Computed values

Formula, Symmetry, Method, Result
Nb5As6, "P6_3/mcm, No. 193", PET-OMat-S (machine-learned potential), unit cell volume (22 atoms) 418.9 Å³; volume per atom 19.04 Å³
TaWO4, Pmmm, LDA, unit cell volume 132.6 Å³; number of atoms in the cell 12; volume per atom 11.05 Å³
Sr7PbBi2O2, "I4/mmm, No. 139", r²SCAN+rVV10, unit-cell volume 708.2 Å³; number of formula units Z 2; volume per atom 29.51 Å³
NaBaSF, P4/nmm, r²SCAN+D4, cell volume V 178.9 Å³; number of atoms in the cell 8
ZrO2, "Pbcn, No. 60", PBEsol, volume of the unit cell (12 atoms) 146.8 Å³
CoTe2O5, "Pnma, No. 62", r²SCAN+U, unit cell volume 943.4 Å³; number of atoms in the cell 64
BiMgVO5, P21/c, r²SCAN+U, conventional cell volume (32 atoms) 445.4 Å³; volume per atom 13.92 Å³
antifluorite Be2Si, -, HSEsol, unit-cell volume (12 atoms) 145.4 Å³
FePt2Cu, "Cmmm, No. 65", r2SCAN, volume of the conventional unit cell 109.6 Å³; number of formula units Z 2
CoPt3Pd4, "C2/m, No. 12", PBEsol, cell volume 229.0 Å³; number of formula units Z 2; volume per atom 14.31 Å³
Pb4SnTe2S3, "C2/m, No. 12", PBEsol, unit cell volume (20 atoms) 563.0 Å³
alpha-CsCl, -, PBEsol, unit-cell volume 67.48 Å³; number of formula units Z 1